DFT results

r²SCAN+U predicts that a neutral Fe-site vacancy in Bi$_5$Fe$_2$O$_{12}$ (C2/m, No. 12) (Fe-rich chemical potentials) (remark: Another defect let the crystal relax to a form that is 2 meV per atom lower, so the crystal is unstable at 0 K) has a change in total magnetization of 4 μB.
r2SCAN gives a neutral Mg vacancy in Rb3MgH5 (I4/mcm) (Mg-rich) a change in total magnetization of 0.0 μB.